Computed values

HSE06+D3 gives pyrite-type MnSe2 (Pa-3) (remark: D3 may have made this false) a unit cell volume (Z = 4) of 253.0 Å³. HSEsol gives Ni8OSe15 (P1) a unit cell volume of 428.9 Å³ and a number of atoms in the cell of 24. PBEsol predicts that HfNb2Cr2N5 (Imm2) has a unit-cell volume (Z = 2) of 200.4 Å³. PBEsol gives CrPO5 (P4/n) a unit cell volume of 168.6 Å³ and a number of atoms in the cell of 14. r2SCAN+rVV10 gives NaLu2AgO4 (P-3m1) a volume of the unit cell of 113.8 Å³, a number of formula units Z of 1 and a volume per atom of 14.22 Å³. r2SCAN+rVV10 predicts that Rb3AgO2 (Ibam) has a unit-cell volume (Z = 4) of 556.6 Å³ and a volume per atom of 23.19 Å³. CHGNet 0.3.0 (machine-learned potential) gives TmAl3 (Pm-3m) a unit cell volume of 75.01 Å³, a number of atoms in the cell of 4 and a volume per atom of 18.75 Å³. r2SCAN+rVV10 gives Fe3Ni (R-3m) a volume of the unit cell (hexagonal axes) of 136.7 Å³, a number of atoms in the cell of 12 and a volume per atom of 11.39 Å³.